Calculations on B2 ScCu in Pm-3m, No. 221 with r2SCAN yield a states at the Fermi level per eV per atom of its element (Sc 3d) of 0.76 and a states at the Fermi level per eV per atom of its element (Cu 3d) of 0.10.

With r2SCAN, we obtain for Fe2IrPt in I4/mmm, No. 139 a states at the Fermi level per eV per atom of its element (Fe 3d) of 0.54, a states at the Fermi level per eV per atom of its element (Ir 5d) of 0.43 and a states at the Fermi level per eV per atom of its element (Pt 5d) of 0.23.

Calculations on VWMo in Cm with r2SCAN yield a states at the Fermi level per eV per atom of its element (V 3d) of 0.59, a states at the Fermi level per eV per atom of its element (W 5d) of 0.29 and a states at the Fermi level per eV per atom of its element (Mo 4d) of 0.30.

Calculations on Sr2MgRh3Zn4 in P-4m2, No. 115 with r2SCAN yield a states at the Fermi level per eV per atom of its element (Sr 4d) of 0.41, a states at the Fermi level per eV per atom of its element (Rh 4d) of 0.45 and a states at the Fermi level per eV per atom of its element (Zn 3d) of 0.011.

Calculations on La2Rh3ZnGa4 in P-4m2 with r2SCAN yield a states at the Fermi level per eV per atom of its element (La 5d) of 0.87, a states at the Fermi level per eV per atom of its element (La 4f) of 0.11, a states at the Fermi level per eV per atom of its element (Rh 4d) of 0.67, a states at the Fermi level per eV per atom of its element (Zn 3d) of 0.020, a states at the Fermi level per eV per atom of its element (Ga 4s) of 0.070 and a states at the Fermi level per eV per atom of its element (Ga 4p) of 0.57.

Calculations on Cu2CoTi3S8 in R-3m, No. 166 with r2SCAN yield a states at the Fermi level per eV per atom of its element (Cu 3d) of 0.096, a states at the Fermi level per eV per atom of its element (Co 3d) of 0.84, a states at the Fermi level per eV per atom of its element (Ti 3d) of 0.90 and a states at the Fermi level per eV per atom of its element (S 3p) of 0.13.

With r2SCAN, we obtain for MnPu2N2Te2 in C2/m, No. 12 a states at the Fermi level per eV per atom of its element (Mn 3d) of 0.053, a states at the Fermi level per eV per atom of its element (Pu 6d) of 0.057, a states at the Fermi level per eV per atom of its element (Pu 5f) of 1.01, a states at the Fermi level per eV per atom of its element (N 2p) of 0.021, a states at the Fermi level per eV per atom of its element (Te 5s) of 0.002 and a states at the Fermi level per eV per atom of its element (Te 5p) of 0.070.

Calculations on Ni7ZnSb2As2 in I4/mmm with r2SCAN yield a states at the Fermi level per eV per atom of its element (Ni 3d) of 0.69, a states at the Fermi level per eV per atom of its element (Zn 3d) of 0.031, a states at the Fermi level per eV per atom of its element (Sb 5s) of 0.069, a states at the Fermi level per eV per atom of its element (Sb 5p) of 0.36, a states at the Fermi level per eV per atom of its element (As 4s) of 0.020 and a states at the Fermi level per eV per atom of its element (As 4p) of 0.38.